1. rocksalt scandium antimonide (Fm-3m, #225): PET-OMAD-S (machine-learned potential) volume of the unit cell 195.4 Å³, number of atoms in the cell 8